Simulation summary

Crystal	Symmetry	Theory	Result
Ca4Zr3NbV8O32	I-42m, tetragonal	r²SCAN	unit cell volume 1198 Å³; number of atoms in the cell 96
CsAlBiH	P3m1, trigonal	GGA-PBEsol	cell volume V 117.4 Å³; number of atoms in the cell 4; volume per atom 29.35 Å³
pyrochlore lanthanum zirconium oxide	-	DFT-LDA	cell volume 1209 Å³; number of atoms in the cell 88
GeSc2SeTe3	Imm2, orthorhombic	DFT-LDA	volume of the conventional unit cell (14 atoms) 359.6 Å³
Sc2O2S (scandium oxysulphide)	P-3m1, trigonal	r²SCAN	unit cell volume 67.60 Å³; number of atoms in the cell 5
ScTiCN	R3m, rhombohedral	r²SCAN	conventional cell volume (hexagonal axes, 12 atoms) 129.7 Å³
KC2PO4N4H6	Fdd2	r²SCAN	unit cell volume 1452 Å³; number of formula units Z 8
C14H16N2S2	P21/c	r²SCAN+rVV10	conventional cell volume (68 atoms) 637.8 Å³; volume per atom 9.380 Å³
fluorite-type PtSn2	-	r²SCAN	unit cell volume 272.6 Å³; number of formula units Z 4
In5AlAs2Sb4	P3m1, trigonal	GGA-PBEsol	unit cell volume 377.6 Å³; number of formula units Z 1
Na3OBr (trisodium oxybromide)	Pm-3m, cubic	PBE+D3	cell volume 95.25 Å³; number of formula units Z 1; volume per atom 19.05 Å³
AlInPSb	Pmm2, orthorhombic	MACE-MPA-0 (machine-learned potential)	cell volume V 110.5 Å³; number of formula units Z 1; volume per atom 27.62 Å³
AgAlS2 (silver aluminum disulfide)	P3m1, trigonal	HSE	cell volume (4 atoms) 73.42 Å³
IrN2 (iridium dinitride)	P21/c, monoclinic	r²SCAN+D3(BJ)-ATM	unit cell volume (Z = 4) 109.4 Å³; volume per atom 9.118 Å³
HfAgZn	P4/nmm, tetragonal	r²SCAN	unit cell volume (6 atoms) 106.5 Å³
SnO2 (tin(IV) oxide)	P6222, hexagonal	GGA-PBE	unit cell volume 209.0 Å³; number of atoms in the cell 9
Sc3PtGa5	P-62m, hexagonal	HSE	cell volume 157.5 Å³; number of formula units Z 1
Hf3Si2	P4/mbm, tetragonal	HSE	volume of the conventional unit cell (10 atoms) 180.6 Å³
Cu3AsSe4	Fmm2, orthorhombic	GGA-PBE	cell volume V 739.0 Å³; number of atoms in the cell 32; volume per atom 23.09 Å³
Ag5Sn	Cmmm	LAK	cell volume V (12 atoms) 244.1 Å³
TaNi2Cu	I4/mmm, tetragonal	HSE	volume of the conventional unit cell 99.02 Å³; number of formula units Z 2
Ba8Cu3Au3Zn2	Fmm2, orthorhombic	HSE	conventional cell volume (64 atoms) 2277 Å³; volume per atom 35.57 Å³
ThScBi	I4/mmm	r²SCAN+rVV10	conventional cell volume 340.9 Å³; number of formula units Z 4
BaGaN	P4/nmm, tetragonal	HSE	volume of the unit cell 132.5 Å³; number of atoms in the cell 6; volume per atom 22.08 Å³